| formula | symmetry | method | remark | total magnetic moment per formula unit [μB] |
|---|---|---|---|---|
| VAsO₄ | P2₁/c, No. 14 | r²SCAN | - | 2.00 |
| CsRbNiO₂ | Cmcm, No. 63 | r²SCAN | another spin order may be lower | 2.0 |
| VO2F | P1 | r²SCANh | - | 0.00 |
| LiPt | P-6m2 | r²SCAN | - | 0.00 |